1. C8H8CaO8 (P-1), holes: r2SCAN + SOC (remark: The holes are so heavy that they may hop rather than move in bands, which the calculation assumes) maximum PF/τ at room temperature 0.45 ×10¹⁰ W/(m K² s), maximum PF/τ at 600 K 0.29 ×10¹⁰ W/(m K² s), maximum PF/τ at 900 K 0.25 ×10¹⁰ W/(m K² s)
2. PtLa2CaO6 (P21/c), electron carriers: HSE06 + SOC maximum PF/τ at room temperature 18 ×10¹⁰ W/(m K² s), maximum PF/τ at 600 K 31 ×10¹⁰ W/(m K² s), maximum PF/τ at 900 K 34 ×10¹⁰ W/(m K² s)
3. CdAg2SiTe3Se (Cm), p-type carriers: HSE06 + SOC maximum PF/τ at room temperature 12 ×10¹⁰ W/(m K² s), maximum PF/τ at 600 K 32 ×10¹⁰ W/(m K² s), maximum PF/τ at 900 K 49 ×10¹⁰ W/(m K² s)
4. CdC2O2N2H6I2 (P-1), electron carriers: HSE06 + SOC maximum PF/τ at room temperature 13 ×10¹⁰ W/(m K² s), maximum PF/τ at 600 K 27 ×10¹⁰ W/(m K² s), maximum PF/τ at 900 K 39 ×10¹⁰ W/(m K² s)
5. TaLaO4 (Cmc21), p-type carriers: HSE06 + SOC maximum PF/τ at room temperature 18 ×10¹⁰ W/(m K² s), maximum PF/τ at 600 K 29 ×10¹⁰ W/(m K² s), maximum PF/τ at 900 K 34 ×10¹⁰ W/(m K² s)
6. gamma-GaSe (R3m), electrons: HSE06 + SOC maximum PF/τ at room temperature 23 ×10¹⁰ W/(m K² s), maximum PF/τ at 600 K 59 ×10¹⁰ W/(m K² s), maximum PF/τ at 900 K 94 ×10¹⁰ W/(m K² s)
7. c-Zr3N4, electron carriers: HSE06 + SOC maximum PF/τ at room temperature 5.1 ×10¹⁰ W/(m K² s), maximum PF/τ at 600 K 14 ×10¹⁰ W/(m K² s), maximum PF/τ at 900 K 25 ×10¹⁰ W/(m K² s)
8. Al2Se5 (C2/m), p-type carriers: r2SCAN + SOC (PF/τ)_max (300 K, abs(S) ≥ 100 μV/K) 6.9 ×10¹⁰ W/(m K² s)
9. K2SO3 (P-3m1), p-type carriers: HSE06 + SOC (remark: The holes are so heavy that they may hop rather than move in bands, which the calculation assumes) maximum PF/τ at room temperature 7.2 ×10¹⁰ W/(m K² s), maximum PF/τ at 600 K 12 ×10¹⁰ W/(m K² s), maximum PF/τ at 900 K 12 ×10¹⁰ W/(m K² s)
10. Na2C6O4Br2·4H2O (P-1), electrons: HSE06 + SOC (remark: The electrons are so heavy that they may hop rather than move in bands, which the calculation assumes) maximum PF/τ at room temperature 2.4 ×10¹⁰ W/(m K² s), maximum PF/τ at 600 K 1.7 ×10¹⁰ W/(m K² s), maximum PF/τ at 900 K 1.3 ×10¹⁰ W/(m K² s)
11. orthorhombic KCdF3 (Pnma), holes: HSE06 + SOC maximum PF/τ at room temperature 35 ×10¹⁰ W/(m K² s), maximum PF/τ at 600 K 64 ×10¹⁰ W/(m K² s), maximum PF/τ at 900 K 84 ×10¹⁰ W/(m K² s)
12. CdBeGe2As4 (I-4), electron carriers: HSE06 + SOC (PF/τ)_max (300 K, abs(S) ≥ 100 μV/K) 4.3 ×10¹⁰ W/(m K² s), (PF/τ)_max (600 K, abs(S) ≥ 100 μV/K) 14 ×10¹⁰ W/(m K² s), (PF/τ)_max (900 K, abs(S) ≥ 100 μV/K) 53 ×10¹⁰ W/(m K² s)
13. B20 RuGe, electron carriers: HSE06 + SOC maximum PF/τ at room temperature 41 ×10¹⁰ W/(m K² s), maximum PF/τ at 600 K 65 ×10¹⁰ W/(m K² s), maximum PF/τ at 900 K 74 ×10¹⁰ W/(m K² s)
14. SrTa2O3(PO4)2 (R-3m), electrons: HSE06 + SOC maximum PF/τ at room temperature 9.3 ×10¹⁰ W/(m K² s), maximum PF/τ at 600 K 31 ×10¹⁰ W/(m K² s), maximum PF/τ at 900 K 52 ×10¹⁰ W/(m K² s)
15. Bi6Ca4O13 (Amm2), electron carriers: HSE06 + SOC maximum PF/τ at room temperature 13 ×10¹⁰ W/(m K² s), maximum PF/τ at 600 K 26 ×10¹⁰ W/(m K² s), maximum PF/τ at 900 K 37 ×10¹⁰ W/(m K² s)
16. BiSr2 (I4/mmm), electron carriers: r2SCAN + SOC (remark: The undoped crystal's own electrons and holes change the coefficient by 10 μV/K or more up to 10²⁰ per cm³ at 300 K, up to 10²¹ at 600 K and up to 10²¹ at 900 K, and the second set's often at heavier doping and lower temperature too. Those values, of which some even have their sign reversed, hang on the overlap, and on giving electrons and holes the same relaxation time. r2SCAN can close a real gap. HSE06 gives these bands no gap) maximum PF/τ at 600 K 5.2 ×10¹⁰ W/(m K² s), maximum PF/τ at 900 K 11 ×10¹⁰ W/(m K² s)
17. BaB2Se6 (Cmce), p-type carriers: r2SCAN + SOC (PF/τ)_max (300 K, abs(S) ≥ 100 μV/K) 4.0 ×10¹⁰ W/(m K² s)
18. MoZnCa2O6 (P21/c), p-type carriers: HSE06 + SOC maximum PF/τ at room temperature 33 ×10¹⁰ W/(m K² s), maximum PF/τ at 600 K 41 ×10¹⁰ W/(m K² s), maximum PF/τ at 900 K 41 ×10¹⁰ W/(m K² s)
19. sulvanite-type TaCu3Te4, electron carriers: HSE06 + SOC maximum PF/τ at room temperature 14 ×10¹⁰ W/(m K² s), maximum PF/τ at 600 K 29 ×10¹⁰ W/(m K² s), maximum PF/τ at 900 K 39 ×10¹⁰ W/(m K² s)
20. Sr2InAlS5 (Cmc21), electrons: r2SCAN + SOC maximum PF/τ at room temperature 8.3 ×10¹⁰ W/(m K² s), maximum PF/τ at 600 K 23 ×10¹⁰ W/(m K² s), maximum PF/τ at 900 K 35 ×10¹⁰ W/(m K² s)
21. AgAlSe2 (P42/m), electrons: r2SCAN + SOC (PF/τ)_max (300 K, abs(S) ≥ 100 μV/K) 3.8 ×10¹⁰ W/(m K² s), (PF/τ)_max (600 K, abs(S) ≥ 100 μV/K) 18 ×10¹⁰ W/(m K² s)
22. C2H3AgN4 (C2/c), electrons: r2SCAN + SOC maximum PF/τ at room temperature 5.1 ×10¹⁰ W/(m K² s), maximum PF/τ at 600 K 11 ×10¹⁰ W/(m K² s), maximum PF/τ at 900 K 14 ×10¹⁰ W/(m K² s)
23. tetragonal ZrSrO3 (I4/mcm), electron carriers: r2SCAN + SOC maximum PF/τ at room temperature 12 ×10¹⁰ W/(m K² s), maximum PF/τ at 600 K 39 ×10¹⁰ W/(m K² s), maximum PF/τ at 900 K 71 ×10¹⁰ W/(m K² s)
24. proustite (Ag3AsS3), p-type carriers: r2SCAN + SOC maximum PF/τ at room temperature 3.4 ×10¹⁰ W/(m K² s), maximum PF/τ at 600 K 9.2 ×10¹⁰ W/(m K² s), maximum PF/τ at 900 K 17 ×10¹⁰ W/(m K² s)
25. Zn2AgF5 (Cmcm), electron carriers: r2SCAN + SOC maximum PF/τ at room temperature 2.9 ×10¹⁰ W/(m K² s), maximum PF/τ at 600 K 8.0 ×10¹⁰ W/(m K² s), maximum PF/τ at 900 K 15 ×10¹⁰ W/(m K² s)
26. Ba4KSb3O (I4/mcm), p-type carriers: r2SCAN + SOC (remark: The undoped crystal's own electrons and holes change the coefficient by 10 μV/K or more up to 10¹⁸ per cm³ at 900 K, and the second set's often at heavier doping and lower temperature too. Those values hang on the gap, and on giving electrons and holes the same relaxation time. r2SCAN usually makes a gap too narrow. HSE06 gives these bands a gap of 1.59 eV) maximum PF/τ at room temperature 12 ×10¹⁰ W/(m K² s), maximum PF/τ at 600 K 13 ×10¹⁰ W/(m K² s), maximum PF/τ at 900 K 13 ×10¹⁰ W/(m K² s)
27. hydroxylborite (Mg3BO6H3), electron carriers: HSE06 + SOC maximum PF/τ at room temperature 3.4 ×10¹⁰ W/(m K² s), maximum PF/τ at 600 K 8.2 ×10¹⁰ W/(m K² s), maximum PF/τ at 900 K 12 ×10¹⁰ W/(m K² s)
28. VSnAgO5 (C2/c), electron carriers: r2SCAN + SOC maximum PF/τ at room temperature 4.8 ×10¹⁰ W/(m K² s), maximum PF/τ at 600 K 13 ×10¹⁰ W/(m K² s), maximum PF/τ at 900 K 20 ×10¹⁰ W/(m K² s)
29. Al3AgAs2Se2 (P-4m2), electron carriers: r2SCAN + SOC maximum PF/τ at room temperature 6.6 ×10¹⁰ W/(m K² s), maximum PF/τ at 600 K 28 ×10¹⁰ W/(m K² s), maximum PF/τ at 900 K 57 ×10¹⁰ W/(m K² s)
30. CrMgO4 (Cmcm), p-type carriers: HSE06 + SOC maximum PF/τ at room temperature 11 ×10¹⁰ W/(m K² s), maximum PF/τ at 600 K 30 ×10¹⁰ W/(m K² s), maximum PF/τ at 900 K 42 ×10¹⁰ W/(m K² s)
31. SnAl2Ga3La3O14 (P321), p-type carriers: r2SCAN + SOC maximum PF/τ at room temperature 12 ×10¹⁰ W/(m K² s), maximum PF/τ at 600 K 14 ×10¹⁰ W/(m K² s), maximum PF/τ at 900 K 13 ×10¹⁰ W/(m K² s)
32. chalcopyrite InCuS2 (I-42d), p-type carriers: HSE06 + SOC maximum PF/τ at room temperature 17 ×10¹⁰ W/(m K² s), maximum PF/τ at 600 K 45 ×10¹⁰ W/(m K² s), maximum PF/τ at 900 K 73 ×10¹⁰ W/(m K² s)